DFT results

P213 RuGe(110) on F-43m LiZnN(110) / r2SCAN+rVV10 with HSE06 band edges / valence-band edge of RuGe above that of LiZnN 0.90 eV / conduction-band edge of RuGe above that of LiZnN -0.45 eV
Ge (110)/cubic GaN (110) stack / r2SCAN+rVV10 with HSE06 band edges / valence-band edge of Ge above that of GaN 2.39 eV / conduction-band edge of Ge above that of GaN 0.06 eV
C2/m ZnV2O6(10-1) on P21/c La2SiO5(010) / r2SCAN+rVV10 with HSE06 band edges / valence-band edge of ZnV2O6 above that of La2SiO5 -1.11 eV / conduction-band edge of ZnV2O6 above that of La2SiO5 -3.77 eV
P4/nmm LaCuOS(102) on P-4m2 AlInP2(100) [zincblende (110)] / r2SCAN+rVV10 with HSE06 band edges / valence-band edge of LaCuOS above that of AlInP2 -0.05 eV / conduction-band edge of LaCuOS above that of AlInP2 0.62 eV
Fm-3m SrS(100) on Fm-3m PbS(100) / r2SCAN+rVV10 with HSE06 band edges / valence-band edge of SrS above that of PbS -1.70 eV
PbS (100)/rhombohedral BaTiO3 (11-20) stack / r2SCAN+rVV10 with HSE06 band edges / valence-band edge of PbS above that of BaTiO3 2.91 eV
WO3 (001)/SrCN2 (01-12) stack / r2SCAN+rVV10 with HSE06 band edges / valence-band edge of WO3 above that of SrCN2 -1.80 eV / conduction-band edge of WO3 above that of SrCN2 -4.55 eV
F-43m CuI(110) on Pca21 ZrO2(110) / r2SCAN+rVV10 with HSE06 band edges / valence-band edge of CuI above that of ZrO2 2.77 eV / conduction-band edge of CuI above that of ZrO2 -0.18 eV
Fd-3m Ge(110) on I-42d ZnSiAs2(110) / r2SCAN+rVV10 (remark: not checked against measurements) / valence-band edge of Ge above that of ZnSiAs2 0.72 eV / conduction-band edge of Ge above that of ZnSiAs2 -0.24 eV
C2/m Zn2V2O7(110) on P63/mmc Al5C3N(0001) / r2SCAN+rVV10 with HSE06 band edges / valence-band edge of Zn2V2O7 above that of Al5C3N -2.59 eV / conduction-band edge of Zn2V2O7 above that of Al5C3N -1.44 eV
RbNdS2 (0001)/MgB4 (100) stack, fit 2 / r2SCAN+rVV10 with HSE06 band edges (remark: 4f levels left out) / valence-band edge of RbNdS2 above that of MgB4 -2.74 eV / conduction-band edge of RbNdS2 above that of MgB4 -0.336 eV
P3121 GeO2(10-10) on R-3 CaPtF6(01-12) / r2SCAN+rVV10 with HSE06 band edges / valence-band edge of GeO2 above that of CaPtF6 -0.454 eV / conduction-band edge of GeO2 above that of CaPtF6 0.332 eV
Y2SiO5 (11-1)/PtS (112) stack / r2SCAN+rVV10 with HSE06 band edges / valence-band edge of Y2SiO5 above that of PtS -2.39 eV / conduction-band edge of Y2SiO5 above that of PtS 2.60 eV
Fm-3m K2Te(110) on Fd-3m Ge(100), fit 4 / r2SCAN+rVV10 with HSE06 band edges / valence-band edge of K2Te above that of Ge -1.57 eV / conduction-band edge of K2Te above that of Ge 0.545 eV
MgSb2O6 (001)/TiO2 (100) (P42/mnm) stack, fit 2 / r2SCAN+rVV10 with HSE06 band edges / valence-band edge of MgSb2O6 above that of TiO2 -0.155 eV / conduction-band edge of MgSb2O6 above that of TiO2 -0.258 eV
AlP (110)/CuAlS2 (110) stack, fit 3 / r2SCAN+rVV10 with dielectric-dependent hybrid r2SCAN band edges (remark: this method missed its lab check) / valence-band edge of AlP above that of CuAlS2 0.27 eV / conduction-band edge of AlP above that of CuAlS2 -0.61 eV
NaCl (100)/CoAsS (100) stack, fit 2 / r2SCAN+rVV10 with HSE06 band edges / valence-band edge of NaCl above that of CoAsS -2.00 eV / conduction-band edge of NaCl above that of CoAsS 2.90 eV